{"formula": "NdTaO4", "sg": "Cmc21", "xc": "r²SCAN+rVV10", "remark": "4f moments left out", "total magnetic moment [μB per formula unit]": 0.00}
{"formula": "Li4CaSeS2", "sg": "R-3m", "xc": "HSE06", "magnetic moment [μB/formula unit]": 0.00}
{"formula": "Nb2VN3", "sg": "Immm", "xc": "WC", "remark": "another spin order may be lower", "magnetic moment per formula unit [μB]": 0.89}
{"formula": "T′-La2CuO4", "sg": "I4/mmm", "xc": "r²SCAN+U+rVV10", "net magnetic moment [μB per formula unit]": 0.00}
{"formula": "LaFeTe3", "sg": "Pm-3m", "xc": "LDA", "remark": "another spin order may be lower", "total magnetic moment [μB per formula unit]": 2.11}
{"formula": "RuSi2O6", "sg": "P-31m", "xc": "r2SCAN", "remark": "the magnetic order is undecided", "total magnetic moment [μB/formula unit]": 0.00}
{"formula": "CaMo2O4", "sg": "I-4m2", "xc": "HSE06", "total magnetic moment per formula unit [μB]": 0.00}
{"formula": "Re3AlSi3B2", "sg": "Amm2", "xc": "r2SCAN", "total magnetic moment per formula unit [μB]": 0.00}
{"formula": "Sr2ScO3", "sg": "P4/nmm", "xc": "r2SCAN", "total magnetic moment per formula unit [μB]": 0.00}
{"formula": "Fe2Ni", "sg": "Pnma", "xc": "r2SCAN", "total magnetic moment per formula unit [μB]": 6.24}
{"formula": "RbGd2H2S2", "sg": "R-3m", "xc": "r2SCAN", "remark": "the magnetic order is undecided", "magnetic moment [μB/formula unit]": 14.76}
{"formula": "B2 ZrRu", "sg": "Pm-3m", "xc": "r²SCAN+rVV10", "magnetic moment [μB/formula unit]": 0.00}